DFT results

| crystal | space group | case | method | remark | result |
|---|---|---|---|---|---|
| Cr2PdB2 | Immm | - | PBEsol+DMFT | not the ground state | electronic heat capacity coefficient 10.825 mJ/(mol K²) |
| TaPt2 | I4/mmm | - | r2SCAN | - | 298.15 K entropy 128.94 J/(mol K) |
| Sr3Lu4O9 | R3 | - | r2SCAN | - | heat capacity Cv at 50 K 75 J/(mol K); heat capacity Cv at 100 K 174 J/(mol K); heat capacity Cv at 200 K 286 J/(mol K); heat capacity Cv at 298 K 336 J/(mol K); heat capacity Cv at 600 K 381 J/(mol K); heat capacity Cv at 1000 K 392 J/(mol K) |
| VNi5 | F-43m | on the lattice of ZrNi5 | PBEsol+DMFT | - | electronic heat capacity coefficient 23.718 mJ/(mol K²) |